First-principles data

GdRu4Sn4Sb2 (space group I-42m) by r2SCAN -> volume of the conventional unit cell (22 atoms) 462.7 Å³
SrPd2Ga5 (space group Immm) by r2SCAN -> volume of the conventional unit cell (Z = 2) 300.5 Å³
Sr2HfRuO6 (space group I4/m) by PBE -> volume of the conventional unit cell (Z = 2) 263.3 Å³
Sc4C3 (space group I-43d) by HSE06 -> volume of the conventional unit cell (28 atoms) 372.5 Å³
Zr4Te3Se (space group I4mm) by r2SCAN+D3(BJ)-ATM -> volume of the conventional unit cell (16 atoms) 389.5 Å³, volume per atom 24.34 Å³
SnGeO4 (space group Pmmm) by SevenNet-0+D3(BJ) (machine-learned potential) -> volume of the conventional unit cell (12 atoms) 132.8 Å³, volume per atom 11.06 Å³
Zr4FeN2 (space group Cmcm) by r2SCAN -> volume of the conventional unit cell 423.6 Å³, number of atoms in the cell 28, volume per atom 15.13 Å³
SrCd2PAs (space group P4mm) by PET-OMAD-S (machine-learned potential) -> volume of the conventional unit cell 135.6 Å³, number of atoms in the cell 5
LaSi2NbO8 (space group I-4m2) by PBEsol -> volume of the conventional unit cell (24 atoms) 282.9 Å³
In3Ga2N4As (space group R3m) by LDA -> volume of the conventional unit cell (hexagonal axes, Z = 3) 472.8 Å³
Na3AsS4 (space group Pmn21) by N12 -> volume of the conventional unit cell 426.0 Å³, number of atoms in the cell 16, volume per atom 26.62 Å³
Ag2PdO2 (space group Immm) by LAK -> volume of the conventional unit cell 146.5 Å³, number of formula units Z 2
RaThO3 (space group P4/mbm) by r2SCAN -> volume of the conventional unit cell 190.2 Å³, number of formula units Z 2
V2Ni5Ru (space group Pbam) by r2SCAN -> volume of the conventional unit cell 181.0 Å³, number of formula units Z 2, volume per atom 11.31 Å³
TiNbO4 (space group Cmmm) by PET-OMat-S (machine-learned potential) -> volume of the conventional unit cell (12 atoms) 138.0 Å³
hexagonal Y2O2S (space group P-3m1) by r2SCAN -> volume of the conventional unit cell 82.20 Å³, number of formula units Z 1